DFT results

## Ti5ZrN4O6 (Cm, No. 8)
MACE-MPA-0+D3(BJ) (machine-learned potential) results
volume of the unit cell: 383.9 Å³
number of formula units Z: 2
volume per atom: 12.00 Å³

## SbSeO (I4/mmm)
TM results
volume of the unit cell (Z = 4): 225.7 Å³

## SnTiCd2O6 (R3, No. 146)
PBEsol results
volume of the unit cell (hexagonal axes): 373.1 Å³
number of atoms in the cell: 30

## AgLiCO3 (P21, No. 4)
SevenNet-0 (machine-learned potential) results
volume of the unit cell: 147.1 Å³
number of formula units Z: 2
volume per atom: 12.26 Å³

## SrBaICl3 (R3m, No. 160)
optB88-vdW results
volume of the unit cell (hexagonal axes): 631.1 Å³
number of atoms in the cell: 18
volume per atom: 35.06 Å³

## BiY4La4Sb3 (I4mm, No. 107)
r2SCAN results
volume of the unit cell (24 atoms): 762.4 Å³

## Zr4CO3 (Pm-3m, No. 221)
r2SCAN results
volume of the unit cell: 97.84 Å³
number of formula units Z: 1

## CrTa5 (P-3m1, No. 164)
HSE03 results
volume of the unit cell (Z = 1): 102.4 Å³

## W3HfC2N2 (C2/m, No. 12)
HSE06 results
volume of the unit cell (Z = 2): 171.1 Å³

## Al3Ni2La (Cmcm, No. 63)
r2SCAN results
volume of the unit cell: 404.2 Å³
number of formula units Z: 4
volume per atom: 16.84 Å³

## ZnBeSe2 (Pmc21, No. 26)
PBEsol results
volume of the unit cell (8 atoms): 156.4 Å³
volume per atom: 19.54 Å³

## Zr3SeS5 (Pmn21, No. 31)
r²SCAN+rVV10 results
volume of the unit cell (18 atoms): 420.1 Å³